Computed values

At the HSE06+D3 level, C<sub>14</sub>H<sub>18</sub>Ag<sub>2</sub>Cl<sub>4</sub>N<sub>2</sub> (C2/m) shows a unit cell dimension a of 17.72 Å, a b of 6.813 Å, a c-axis length of 8.116 Å, a density ρ of 2.057 g/cm^3, a nearest-neighbor distance averaged over all atoms of 1.302 Å and a lattice angle β of the conventional cell of 109.5 degrees. At the r2SCAN meta-GGA level, ZrGeSiN4 (Imma, #74) shows a unit cell dimension a of 5.955 Å, a b of 5.971 Å, a c-axis length of 8.447 Å, a density ρ of 5.483 g/cm^3, a nearest-neighbor distance averaged over all atoms of 1.886 Å and a shortest N–neighbor distance in the first coordination shell of 1.750 Å. According to r2SCAN meta-GGA, NbCo6Ti5 (Cmmm) (at 8 GPa) has a unit cell dimension a of 4.179 Å, a b of 12.55 Å, a c-axis length of 5.931 Å, a density ρ of 7.320 g/cm^3, a nearest-neighbor distance averaged over all atoms of 2.539 Å and a shortest Co–neighbor distance in the first coordination shell of 2.527 Å. According to r2SCAN meta-GGA, HfPd<sub>4</sub>Al<sub>3</sub> (R-3m) ((0001)-plane biaxial strain: -3%) has a unit cell dimension a of 4.281 Å, a c-axis length of 22.82 Å, a density ρ of 9.427 g/cm^3, a nearest-neighbor distance averaged over all atoms of 2.590 Å, a shortest Hf–neighbor distance in the first coordination shell of 2.782 Å and a maximum first-shell Hf–neighbour separation r<sub>max</sub> of 2.927 Å. At the DFT (PBEsol) level, SnSe2 (Fdd2) shows a unit cell dimension a of 13.28 Å, a b of 24.83 Å, a c-axis length of 7.363 Å, a density ρ of 4.541 g/cm^3, a nearest-neighbor distance averaged over all atoms of 2.547 Å and an average bond length from Sn to its 4 closest atoms of 2.550 Å. In the lab, SnSe2 (trigonal, P-3m1) shows a density of 6.01 g/cm³. According to HSE06+D3, SnCl3Br (Pmn21) has a unit cell dimension a of 8.086 Å, a b of 6.926 Å, a c-axis length of 6.576 Å, a density ρ of 2.750 g/cm^3, a nearest-neighbor distance averaged over all atoms of 2.322 Å and a shortest Cl–neighbor distance in the first coordination shell of 2.294 Å. At the r2SCAN meta-GGA level, Ga2AlP2As (I-4m2) (-1.5% biaxial strain in the (001) plane) shows a unit cell dimension a of 3.853 Å, a c-axis length of 16.78 Å, a density ρ of 4.043 g/cm^3, a nearest-neighbor distance averaged over all atoms of 2.372 Å, a shortest Ga–neighbor distance in the first coordination shell of 2.363 Å and a maximum first-shell Ga–neighbour separation r<sub>max</sub> of 2.418 Å. At the MS2 level, α-magnesium hydride shows a unit cell dimension a of 4.467 Å and a c-axis length of 2.984 Å. Experiment gives it a = 4.501, c = 3.01 Å (α, rutile). At the DFT-LDA level, scheelite-type sodium periodate shows a unit cell dimension a of 5.204 Å and a c-axis length of 11.363 Å. In the lab, it shows a = 5.34, c = 11.956 Å (scheelite, 303 K, X-ray powder diffraction). According to r2SCAN meta-GGA, Ag at the Sn position in strontium stannate (Imma) (Ag doping level: 25%) has a unit cell dimension a of 5.712 Å, a b of 8.030 Å, a c-axis length of 5.791 Å, an average bond length at the dopant site (6 nearest neighbors) of 2.083 Å and a relative variation of the volume per atom of 0.134 %. According to r2SCAN+D3(BJ), Bi<sub>4</sub>Sb<sub>2</sub>S<sub>3</sub> (P-3m1) has a unit cell dimension a of 4.229 Å, a c-axis length of 16.48 Å, a density ρ of 7.650 g/cm^3 and a nearest-neighbor distance averaged over all atoms of 2.900 Å. According to HSE06 hybrid DFT, Ba3In2As3P (C2) (at 4 GPa) has a unit cell dimension a of 14.01 Å, a b of 10.85 Å, a c-axis length of 6.946 Å, a density ρ of 5.644 g/cm^3, a nearest-neighbor distance averaged over all atoms of 2.765 Å and a shortest In–neighbor distance in the first coordination shell of 2.539 Å.